First-principles data

Fe₄AlSb₂ (I4/mcm, No. 140) / DFT (r2SCAN) / conventional cell volume (Z = 4): 439.6 Å³ / volume per atom: 15.70 Å³
Ga4Sb3As (Cm) / MACE-MPA-0+D3(BJ) (machine-learned potential) / cell volume V (16 atoms): 435.4 Å³
V₆TeSe (P3, No. 143) / DFT (r2SCAN) / volume of the unit cell: 331.3 Å³ / number of formula units Z: 3
Ta₇Si (I4/mmm, No. 139) / DFT-PBEsol / volume of the conventional unit cell (Z = 2): 274.9 Å³
hafnium oxysulfide (P2₁3, No. 198) / DFT (r2SCAN) / unit cell volume (12 atoms): 183.4 Å³ / volume per atom: 15.28 Å³
α-Ti (P63/mmc) / PET-OMat-S (machine-learned potential) / unit cell volume (2 atoms): 34.64 Å³
TmTe3 (Cmcm) / optB86b-vdW / conventional cell volume: 468.5 Å³ / number of formula units Z: 4 / volume per atom: 29.28 Å³
Zn₄STe₃ (I4̄2m, No. 121) / DFT-PBEsol / cell volume: 405.6 Å³ / number of atoms in the cell: 16
PbNbP2O8 (C2/m) / SevenNet-0 (machine-learned potential) / volume of the unit cell: 348.4 Å³ / number of formula units Z: 2
TaFeNiAl (F4̄3m, No. 216) / mBEEF / unit cell volume (Z = 4): 206.6 Å³
ZrMn₆AlIn₅ (P6̄m2, No. 187) / DFT (r2SCAN) / cell volume: 242.7 Å³ / number of formula units Z: 1
CaHfTiPt₂ (I4̄m2, No. 119) / DFT (r2SCAN) / unit cell volume (10 atoms): 214.2 Å³ / volume per atom: 21.42 Å³
GeSiS (P6₃/mmc, No. 194) / r2SCAN+rVV10 / conventional cell volume: 388.8 Å³ / number of formula units Z: 6 / volume per atom: 21.60 Å³
TlIBr₄ (C2/c, No. 15) / r2SCAN+rVV10 / unit cell volume: 950.4 Å³ / number of atoms in the cell: 24 / volume per atom: 39.60 Å³
Rb₂CaCdSb₂ (Ibam, No. 72) / r2SCAN+rVV10 / volume of the unit cell: 880.6 Å³ / number of atoms in the cell: 24 / volume per atom: 36.69 Å³
Ba₃Cu₄Al₂ (C2/m, No. 12) / DFT (r2SCAN) / volume of the conventional unit cell (18 atoms): 470.0 Å³
InGaN2 (Pmn21) / PET-OMat-S (machine-learned potential) / unit cell volume (8 atoms): 110.4 Å³ / volume per atom: 13.79 Å³
Y₃Rh₂Pt (P4/mmm, No. 123) / DFT (r2SCAN) / unit cell volume (Z = 1): 122.0 Å³
SrHfFe₄Ge₄ (C2/m, No. 12) / DFT-PBEsol / cell volume: 316.7 Å³ / number of atoms in the cell: 20
TaMoAs₂ (Imm2, No. 44) / DFT (r2SCAN) / conventional cell volume (Z = 2): 134.0 Å³
In₂Al₅AsSb₄P₂ (Cm, No. 8) / MACE-MPA-0 (machine-learned potential) / conventional cell volume (Z = 2): 765.5 Å³
Ti₆Tl₂O (Fm3̄m, No. 225) / hybrid DFT (HSE06) / volume of the conventional unit cell: 578.0 Å³ / number of formula units Z: 4
CdZnSe₂ (P6₃mc, No. 186) / MACE-MPA-0+D3(BJ) (machine-learned potential) / unit cell volume: 205.8 Å³ / number of formula units Z: 2 / volume per atom: 25.72 Å³
TaWSi₄ (P6₄22, No. 181) / DFT (r2SCAN) / unit cell volume (18 atoms): 249.1 Å³
Al₂PSb (P3m1, No. 156) / PET-OMAD-S (machine-learned potential) / unit cell volume (4 atoms): 97.81 Å³ / volume per atom: 24.45 Å³
NaTaO3 (R3c) / DFT-PBEsol / cell volume V (hexagonal axes, 30 atoms): 355.7 Å³ / volume per atom: 11.86 Å³
TlCaVO₄ (P2₁/m, No. 11) / r2SCAN+rVV10 / volume of the unit cell (Z = 2): 237.3 Å³
diamond cubic elemental tin / DFT (LDA) / unit cell volume (8 atoms): 274.0 Å³
Mn₄Rh₃AuSb₄ (P4̄3m, No. 215) / BEEF-vdW / unit-cell volume: 241.3 Å³ / number of formula units Z: 1
Ti₅AlB₈ (P6₃/mmc, No. 194) / DFT (r2SCAN) / unit cell volume: 273.3 Å³ / number of atoms in the cell: 28 / volume per atom: 9.760 Å³
TaIr2 (Cmmm) / MACE-MPA-0 (machine-learned potential) / unit-cell volume: 184.8 Å³ / number of formula units Z: 4
zinc-blende gallium monoarsenide (F4̄3m, No. 216) / PBE+D4 / unit cell volume: 181.9 Å³ / number of atoms in the cell: 8